Simulation summary

Within DFT (r2SCAN), MoSb2 (Cmc21, No. 36) is found to have a n(Mo 4d) per atom summed over filled states of 5.7, a barycentre of the filled part of the Mo 4d band referenced to the Fermi energy of -2.18 eV, a n(Sb 5s) per atom summed over filled states of 1.6, a barycentre of the filled part of the Sb 5s band referenced to the Fermi energy of -9.80 eV, a n(Sb 5p) per atom summed over filled states of 3.2 and a barycentre of the filled part of the Sb 5p band referenced to the Fermi energy of -3.61 eV. Within r2SCAN+rVV10, TiSnSe4 (C2/m, No. 12) is found to have a n(Ti 3d) per atom summed over filled states of 2.6, a barycentre of the filled part of the Ti 3d band referenced to the Fermi energy of -2.40 eV, a n(Sn 5s) per atom summed over filled states of 1.3, a barycentre of the filled part of the Sn 5s band referenced to the Fermi energy of -7.80 eV, a n(Sn 5p) per atom summed over filled states of 2.1 and a n(Se 4p) per atom summed over filled states of 4.5. Within DFT (r2SCAN), NbPdAu (I4mm, No. 107) is found to have a n(Nb 4d) per atom summed over filled states of 4.2, a barycentre of the filled part of the Nb 4d band referenced to the Fermi energy of -2.40 eV, a n(Pd 4d) per atom summed over filled states of 9.2, a barycentre of the filled part of the Pd 4d band referenced to the Fermi energy of -3.22 eV, a n(Au 5d) per atom summed over filled states of 9.6 and a barycentre of the filled part of the Au 5d band referenced to the Fermi energy of -5.02 eV. C15H13N3 (P21, No. 4) was studied in r2SCAN+rVV10, where its n(C 2p) per atom summed over filled states equals 2.9, its occupied C 2p band centre relative to the VBM equals -4.55 eV, its n(H 1s) per atom summed over filled states equals 0.7, its occupied H 1s band centre relative to the VBM equals -5.60 eV, its n(N 2p) per atom summed over filled states equals 3.1 and its occupied N 2p band centre relative to the VBM equals -4.40 eV. SrEuZnTe3 (Cmcm) was studied in r2SCAN+rVV10, where its n(Eu 5d) per atom summed over filled states equals 1.5, its n(Eu 4f) per atom summed over filled states equals 7.0, its occupied Eu 4f band centre relative to the VBM equals -0.17 eV, its n(Zn 3d) per atom summed over filled states equals 10, its occupied Zn 3d band centre relative to the VBM equals -8.43 eV and its n(Te 5s) per atom summed over filled states equals 1.8. Within DFT (r2SCAN), DyMn6Ge6 (P6/mmm, No. 191) is found to have a n(Ge 4p) per atom summed over filled states of 2.9 and a barycentre of the filled part of the Ge 4p band referenced to the Fermi energy of -3.52 eV. Ta5Ga2Si (I4/mcm, No. 140) was studied in DFT (r2SCAN), where its n(Ta 5d) per atom summed over filled states equals 4.1, its barycentre of the filled part of the Ta 5d band referenced to the Fermi energy equals -2.13 eV, its n(Ga 4s) per atom summed over filled states equals 1.0, its barycentre of the filled part of the Ga 4s band referenced to the Fermi energy equals -7.38 eV, its n(Ga 4p) per atom summed over filled states equals 2.4 and its barycentre of the filled part of the Ga 4p band referenced to the Fermi energy equals -3.26 eV. MgRh2 (Cm, No. 8) was studied in DFT (r2SCAN), where its n(Rh 4d) per atom summed over filled states equals 8.4 and its barycentre of the filled part of the Rh 4d band referenced to the Fermi energy equals -2.59 eV. Within DFT (r2SCAN), Rb6Ge2O7 (P21/c, No. 14) is found to have a n(O 2p) per atom summed over filled states of 5.2 and an occupied O 2p band centre relative to the VBM of -1.26 eV. Within DFT (r2SCAN), ZnGa4Sn (C2/m, No. 12) is found to have a n(Zn 3d) per atom summed over filled states of 9.9, a barycentre of the filled part of the Zn 3d band referenced to the Fermi energy of -7.87 eV, a n(Ga 4s) per atom summed over filled states of 1.3, a barycentre of the filled part of the Ga 4s band referenced to the Fermi energy of -5.74 eV, a n(Ga 4p) per atom summed over filled states of 2.0 and a barycentre of the filled part of the Ga 4p band referenced to the Fermi energy of -3.96 eV. Within DFT (r2SCAN), Mn13Ge2 (P-1, No. 2) is found to have a n(Mn 3d) per atom summed over filled states of 5.6, a barycentre of the filled part of the Mn 3d band referenced to the Fermi energy of -3.51 eV, a n(Ge 4s) per atom summed over filled states of 1.6, a barycentre of the filled part of the Ge 4s band referenced to the Fermi energy of -9.29 eV, a n(Ge 4p) per atom summed over filled states of 3.6 and a barycentre of the filled part of the Ge 4p band referenced to the Fermi energy of -3.84 eV. TbWO4Br (P-1, No. 2) was studied in DFT (r2SCAN), where its n(Tb 5d) per atom summed over filled states equals 1.2, its occupied Tb 5d band centre relative to the VBM equals -3.90 eV, its n(W 5d) per atom summed over filled states equals 3.1, its occupied W 5d band centre relative to the VBM equals -5.26 eV, its n(O 2p) per atom summed over filled states equals 4.8 and its occupied O 2p band centre relative to the VBM equals -3.75 eV. Within DFT (r2SCAN), Sr2Cu3AgAs4 (P-4m2, No. 115) is found to have a n(Cu 3d) per atom summed over filled states of 9.7, a barycentre of the filled part of the Cu 3d band referenced to the Fermi energy of -3.06 eV, a n(Ag 4d) per atom summed over filled states of 9.8, a barycentre of the filled part of the Ag 4d band referenced to the Fermi energy of -5.01 eV, a n(As 4s) per atom summed over filled states of 1.8 and a barycentre of the filled part of the As 4s band referenced to the Fermi energy of -11.03 eV. Co2Cu (P-3m1) was studied in DFT (r2SCAN), where its n(Co 3d) per atom summed over filled states equals 7.8, its barycentre of the filled part of the Co 3d band referenced to the Fermi energy equals -2.70 eV, its n(Cu 3d) per atom summed over filled states equals 9.8 and its barycentre of the filled part of the Cu 3d band referenced to the Fermi energy equals -3.17 eV. Within DFT (r2SCAN), La4RhGa12 (Im-3m, No. 229) is found to have a n(Ga 4s) per atom summed over filled states of 1.1, a barycentre of the filled part of the Ga 4s band referenced to the Fermi energy of -5.83 eV, a n(Ga 4p) per atom summed over filled states of 1.9 and a barycentre of the filled part of the Ga 4p band referenced to the Fermi energy of -2.87 eV. Na3Cd2PtO6 (C2/m, No. 12) was studied in DFT (r2SCAN), where its n(Cd 4d) per atom summed over filled states equals 9.9, its barycentre of the filled part of the Cd 4d band referenced to the Fermi energy equals -6.86 eV, its n(Pt 5d) per atom summed over filled states equals 7.4, its barycentre of the filled part of the Pt 5d band referenced to the Fermi energy equals -3.99 eV, its n(O 2p) per atom summed over filled states equals 5.1 and its barycentre of the filled part of the O 2p band referenced to the Fermi energy equals -2.56 eV. Within DFT (r2SCAN), Sc6Rh5Ir (Cmmm) is found to have a n(Sc 3d) per atom summed over filled states of 1.8, a barycentre of the filled part of the Sc 3d band referenced to the Fermi energy of -2.80 eV, a n(Rh 4d) per atom summed over filled states of 8.4, a barycentre of the filled part of the Rh 4d band referenced to the Fermi energy of -2.96 eV, a n(Ir 5d) per atom summed over filled states of 8.1 and a barycentre of the filled part of the Ir 5d band referenced to the Fermi energy of -3.17 eV. C18H32CuN2O16 (P-1, No. 2) was studied in r2SCAN+rVV10, where its n(C 2p) per atom summed over filled states equals 2.5, its occupied C 2p band centre relative to the VBM equals -5.74 eV, its n(O 2p) per atom summed over filled states equals 4.9 and its occupied O 2p band centre relative to the VBM equals -4.06 eV. MgGa12Al6 (R-3m, No. 166) was studied in DFT (r2SCAN), where its n(Ga 4s) per atom summed over filled states equals 1.2, its barycentre of the filled part of the Ga 4s band referenced to the Fermi energy equals -5.83 eV, its n(Ga 4p) per atom summed over filled states equals 2.0, its barycentre of the filled part of the Ga 4p band referenced to the Fermi energy equals -3.82 eV, its n(Al 3p) per atom summed over filled states equals 1.9 and its barycentre of the filled part of the Al 3p band referenced to the Fermi energy equals -4.63 eV. ZrTiAl2 (P4/mmm, No. 123) was studied in DFT (r2SCAN), where its n(Zr 4d) per atom summed over filled states equals 3.4, its barycentre of the filled part of the Zr 4d band referenced to the Fermi energy equals -1.91 eV, its n(Ti 3d) per atom summed over filled states equals 2.8, its barycentre of the filled part of the Ti 3d band referenced to the Fermi energy equals -1.46 eV, its n(Al 3p) per atom summed over filled states equals 2.3 and its barycentre of the filled part of the Al 3p band referenced to the Fermi energy equals -2.86 eV. Sc3CoNi2 (Cmmm, No. 65) was studied in DFT (r2SCAN), where its n(Sc 3d) per atom summed over filled states equals 2.0, its barycentre of the filled part of the Sc 3d band referenced to the Fermi energy equals -2.10 eV, its n(Co 3d) per atom summed over filled states equals 7.9, its barycentre of the filled part of the Co 3d band referenced to the Fermi energy equals -2.06 eV, its n(Ni 3d) per atom summed over filled states equals 8.9 and its barycentre of the filled part of the Ni 3d band referenced to the Fermi energy equals -2.19 eV. Within r2SCAN+U, Rb2FeCrF6 (I4/mmm, No. 139) is found to have a n(Rb 4p) per atom summed over filled states of 6.0, an occupied Rb 4p band centre relative to the VBM of -11.03 eV, a n(Fe 3d) per atom summed over filled states of 6.2, an occupied Fe 3d band centre relative to the VBM of -4.01 eV, a n(Cr 3d) per atom summed over filled states of 4.3 and an occupied Cr 3d band centre relative to the VBM of -1.61 eV. Within r2SCAN+U, Ac2MnSnO6 (C2/m, No. 12) is found to have a n(Mn 3d) per atom summed over filled states of 5.2, an occupied Mn 3d band centre relative to the VBM of -2.61 eV, a n(Ac 6d) per atom summed over filled states of 1.1, an occupied Ac 6d band centre relative to the VBM of -4.06 eV, a n(Ac 5f) per atom summed over filled states of 0.4 and an occupied Ac 5f band centre relative to the VBM of -3.75 eV. Zr2AuAl (P4/mmm, No. 123) was studied in DFT (r2SCAN), where its n(Zr 4d) per atom summed over filled states equals 3.2, its barycentre of the filled part of the Zr 4d band referenced to the Fermi energy equals -1.92 eV, its n(Au 5d) per atom summed over filled states equals 9.5, its barycentre of the filled part of the Au 5d band referenced to the Fermi energy equals -5.13 eV, its n(Al 3p) per atom summed over filled states equals 2.3 and its barycentre of the filled part of the Al 3p band referenced to the Fermi energy equals -2.66 eV.